Within PET-OMat-S (machine-learned potential), Na$_2$SeS (P6$_3$mc) is found to have a volume of the conventional unit cell of 194.8 Å³, a number of formula units Z of 2 and a volume per atom of 24.35 Å³. Within BLYP, Co$_3$MoSi$_4$ (R3) is found to have a volume of the conventional unit cell (hexagonal axes) of 308.8 Å³, a number of atoms in the cell of 24 and a volume per atom of 12.87 Å³. TaTiBa$_2$O$_6$ (P4/mmm) was studied in SevenNet-0 (machine-learned potential), where its volume of the conventional unit cell equals 137.4 Å³ and its number of formula units Z equals 1. Zr$_3$MgN (Pmmm) was studied in r2SCAN, where its volume of the conventional unit cell equals 95.65 Å³ and its number of atoms in the cell equals 5. GeSb$_2$Se$_4$ (I$\bar{4}$m2) was studied in r2SCAN, where its volume of the conventional unit cell (14 atoms) equals 365.6 Å³. Within r2SCAN, ZnNa$_2$H$_4$ (I$\bar{4}$) is found to have a volume of the conventional unit cell of 217.6 Å³, a number of atoms in the cell of 14 and a volume per atom of 15.54 Å³. C$_{18}$H$_8$F$_6$N$_2$ (P2$_1$/c) was studied in r²SCAN+rVV10, where its volume of the conventional unit cell (Z = 2) equals 709.2 Å³. Pb2InSbO6 (R3) was studied in r2SCAN, where its volume of the conventional unit cell (hexagonal axes) equals 413.4 Å³, its number of atoms in the cell equals 30 and its volume per atom equals 13.78 Å³. Cd5SnS5Te (P3m1) was studied in PBEsol, where its volume of the conventional unit cell equals 261.4 Å³ and its number of atoms in the cell equals 12. Within PBE+D3(BJ), AlB$_7$N$_8$ (P$\bar{6}$m2) is found to have a volume of the conventional unit cell of 158.5 Å³ and a number of formula units Z of 1. Within PET-OMat-S (machine-learned potential), tetragonal germanium dioxide is found to have a volume of the conventional unit cell (6 atoms) of 58.55 Å³. Ag (R-3m) was studied in SCC-DFTB (tight binding), where its volume of the conventional unit cell (hexagonal axes) equals 173.4 Å³ and its number of atoms in the cell equals 9. Within AM05, LaAg3In2 (Cmmm) is found to have a volume of the conventional unit cell (Z = 2) of 263.5 Å³. Within r2SCAN, InCuPd$_4$ (C2/m) is found to have a volume of the conventional unit cell of 181.7 Å³ and a number of formula units Z of 2. Within MACE-MPA-0 (machine-learned potential), TlInIBr (P4mm) is found to have a volume of the conventional unit cell of 148.2 Å³, a number of formula units Z of 1 and a volume per atom of 37.06 Å³. Within r2SCAN, Ca$_2$Na$_5$ (I4/mmm) is found to have a volume of the conventional unit cell of 549.6 Å³ and a number of atoms in the cell of 14.